MoTe4Br (P-1) / r2SCAN+rVV10 / unsigned quadrupole coupling constant (QCC) of Br: 131 MHz / highest Br NQR frequency: 74.4 MHz
ScTiN2 (I41/amd), spin-orbit: if heavy / r2SCAN / logarithmically averaged phonon energy ħω_log: 35.8 meV / clean-limit London penetration depth (r2SCAN, with any spin-orbit correction): 45 nm / clean-limit coherence length (r2SCAN, with any SOC correction): 107 nm / spread of the SC gap Δ(k) over the FS (r2SCAN, incl. any SOC correction): 54 % / λep⟨(ħω)²⟩ in r²SCAN, including any correction for spin–orbit coupling: 1052 meV²